When Ge7Nb10 (space group P-31m) is calculated with DFT-r2SCAN, the mean Bader basin volume (Nb) is 15.4 Å³ and the mean Bader basin volume (Ge) is 18.7 Å³. When TaCr2 (space group Fd-3m) is calculated with DFT-r2SCAN, the absorption of a small sphere in water (400 to 700 nm) is 7.8 μm²/μm³ and the absorption of a small sphere in water (700 to 1350 nm) is 2.6 μm²/μm³. We ran DFT-HSE06 on lanthanum tantalate (space group P2/c) and found that its calculated band gap is 5.55 eV. When Ba2O24Ti11 (space group P1) is calculated with DFT-r2SCAN, the switching barrier upper bound is 56.6 meV/atom, the polar well depth upper bound is 56.6 meV/atom, the ideal switching field upper bound is 138 MV/cm and the non-polar reference's energy above the crystal is 56.6 meV/atom. We ran DFT-HSE06 on Rh5Ti (space group Cmmm) and found that its lowest optical phonon at the zone centre (negative if imaginary) is 133.4 cm⁻¹. We ran r2SCAN+U on Cr4F12Na3 (space group R-3) and found that its volume is 13.1 Å³/atom. We ran DFT-r2SCAN on Al4BaPd (space group Pmma) and found that its absorption of a small sphere in water (400 to 700 nm) is 12 μm²/μm³ and its absorption of a small sphere in water (700 to 1350 nm) is 5.0 μm²/μm³. When CNS2Sc4 (space group P-3m1) is calculated with DFT-r2SCAN, the mean Bader charge (Sc) is 1.75 e, the mean Bader charge (C) is -2.18 e, the mean Bader charge (N) is -1.99 e and the mean Bader charge (S) is -1.41 e. When Sc3Cu2Zn (space group P4/mmm) (+1% uniaxial strain along [110]) is calculated with DFT-PBEsol (remark: without LO-TO splitting), the highest zone-center phonon frequency is 238 cm-1. When Al4As4GaInN2 (space group Cm) is calculated with PET-OMAD-S (machine-learned potential), the bulk modulus is 78 GPa. When F5NaTi (space group C2/c) is calculated with DFT-r2SCAN, the mean Bader basin volume (Na) is 8.5 Å³, the mean Bader basin volume (Ti) is 6.5 Å³ and the mean Bader basin volume (F) is 16.8 Å³. When CoF8Rb3Tl3 (space group R-3m) is calculated with r2SCAN+U, the hole mass (in the ab plane) is 23 m_e and the hole mass (along c) is 9.9 m_e.